Calculated properties

Task: estimate the r2SCAN+U result for Rb₃Np(PO₄)₂ [P3̄m1].
Answer: unit-cell volume 240.2 Å³ and number of atoms in the cell 14

Task: estimate the PET-MAD-S 1.6 (machine-learned potential) result for ordered Cd₀.₅Zn₀.₅Se₀.₅Te₀.₅ [Pmm2].
Answer: unit-cell volume (4 atoms) 114.4 Å³ and volume per atom 28.61 Å³